{"formula": "Sc4RuRh2", "sg": "R-3m", "xc": "r2SCAN", "unit-cell volume (hexagonal axes) [Å³]": 389.6, "number of atoms in the cell": 21}
{"formula": "TaC", "sg": "F-43m, #216", "xc": "r2SCAN", "unit-cell volume [Å³]": 111.4, "number of atoms in the cell": 8}
{"formula": "AlPrO3", "sg": "R-3c, #167", "xc": "rVV10", "unit-cell volume (hexagonal axes, 30 atoms) [Å³]": 334.2}
{"formula": "Nb2CSb MAX phase", "xc": "SevenNet-0 (machine-learned potential)", "unit-cell volume [Å³]": 129.9, "number of formula units Z": 2}
{"formula": "Zn4MgBa5", "sg": "P4/mmm, #123", "xc": "r2SCAN", "unit-cell volume [Å³]": 354.0, "number of atoms in the cell": 10}
{"formula": "AlCdNaCl6", "sg": "P312, #149", "xc": "r2SCAN+rVV10", "unit-cell volume (9 atoms) [Å³]": 210.7}
{"formula": "BiBa2Sb3O8", "sg": "Cm, #8", "xc": "r2SCAN+D3(BJ)", "unit-cell volume [Å³]": 568.9, "number of formula units Z": 2}
{"formula": "Au3CuSn4", "sg": "P-3m1, #164", "xc": "rSCAN", "unit-cell volume [Å³]": 174.3, "number of formula units Z": 1}
{"formula": "Ga4As3Sb", "sg": "I-42m, #121", "xc": "GFN1-xTB (tight binding)", "unit-cell volume [Å³]": 404.2, "number of formula units Z": 2}
{"formula": "Ti4AuAsO2", "sg": "P-6m2", "xc": "MACE-MPA-0 (machine-learned potential)", "remark": "doubtful: it relaxed to a cell whose proportions differ from the given one's by over 8%", "unit-cell volume (Z = 1) [Å³]": 105.0, "volume per atom [Å³]": 13.13}
{"formula": "Pd2Mg3Ca2", "sg": "C2/m, #12", "xc": "PET-OMat-S (machine-learned potential)", "unit-cell volume [Å³]": 324.8, "number of atoms in the cell": 14, "volume per atom [Å³]": 23.20}
{"formula": "K2GeCl6", "sg": "I4/m, #87", "xc": "r2SCAN", "unit-cell volume [Å³]": 466.9, "number of formula units Z": 2}
{"formula": "Fe16Ti3Zr4Sc", "sg": "R3m, #160", "xc": "r2SCAN", "unit-cell volume (hexagonal axes) [Å³]": 1028, "number of formula units Z": 3, "volume per atom [Å³]": 14.28}
{"formula": "InSc2N3", "sg": "Cmcm, #63", "xc": "HSE06", "unit-cell volume (Z = 4) [Å³]": 281.3}
{"formula": "SnGeO2", "sg": "P4mm, #99", "xc": "r2SCAN+rVV10", "unit-cell volume [Å³]": 61.39, "number of formula units Z": 1}
{"formula": "Pt2BaB2", "sg": "I4/mmm, #139", "xc": "MS-PBEl", "unit-cell volume [Å³]": 176.3, "number of atoms in the cell": 10}